BiSbSe2Te (P21/m) (at 3 GPa) was studied in HSE06+D3(BJ), where its lowest zone-center optical phonon frequency (negative if imaginary) equals 43.48 cm⁻¹.
PrIrPt (Imma) was studied in PBEsol, where its lowest zone-center optical phonon frequency (negative if imaginary) equals 52.81 cm⁻¹.
SrFePtP2 (I-4m2) was studied in MACE-MPA-0 (machine-learned potential), where its lowest zone-center optical phonon frequency (negative if imaginary) equals 82.22 cm⁻¹.
HfNbPtS6 (P3m1) was studied in rVV10, where its lowest zone-center optical phonon frequency (negative if imaginary) equals 23.42 cm⁻¹.